* NiPt (I4/mmm, #139): DFT (r2SCAN) unit cell volume 210.2 Å³, number of atoms in the cell 16
* NbMo$_{3}$S$_{8}$ (Pmm2, #25): r2SCAN+D3(BJ) unit cell volume 217.8 Å³, number of atoms in the cell 12
* Ta2RuNiSn2 (I-42d): hybrid DFT (HSE06) unit cell volume (Z = 4) 443.3 Å³, volume per atom 18.47 Å³
* cubic barium zirconate (Pm-3m, #221): DFT (r2SCAN) unit cell volume 74.60 Å³, number of formula units Z 1, volume per atom 14.92 Å³
* NiZnSn$_{2}$ (P-3m1, #164): PET-OMat-S (machine-learned potential) unit cell volume 78.87 Å³, number of formula units Z 1
* PtAl$_{5}$ (I4/mcm, #140): DFT (LDA) unit cell volume (24 atoms) 395.1 Å³
* MoO$_{3}$ (molybdenum trioxide) (P4/ncc, #130): r2SCAN+rVV10 unit cell volume 213.4 Å³, number of atoms in the cell 16
* Cu$_{3}$Bi$_{2}$ (P-3m1, #164): PET-OMAD-S (machine-learned potential) unit cell volume 98.76 Å³, number of formula units Z 1
* Y$_{3}$MnO$_{6}$ (Cmc2$_{1}$, #36): r2SCAN+U unit cell volume 521.6 Å³, number of formula units Z 4, volume per atom 13.04 Å³
* YPt$_{2}$Pd$_{3}$ (R-3m, #166): DFT-PBEsol unit cell volume (hexagonal axes, 36 atoms) 577.4 Å³
* PbSe (Cmcm): DFT (LDA) unit cell volume 212.5 Å³, number of formula units Z 4
* LiFeSi2O6 (C2/c): PBE+U unit cell volume (40 atoms) 433.2 Å³
* ZnSe2O5 (Pbcn): r2SCAN+rVV10 unit cell volume (32 atoms) 421.8 Å³, volume per atom 13.18 Å³
* ZrWC$_{2}$ (P4/mmm, #123): DFT-PBE unit cell volume 46.13 Å³, number of atoms in the cell 4
* bct tin (I4/mmm, #139): DFT (r2SCAN) unit cell volume (2 atoms) 54.21 Å³
* CuRhPt$_{4}$Al$_{6}$ (I4/mmm, #139): HISS unit cell volume 337.1 Å³, number of formula units Z 2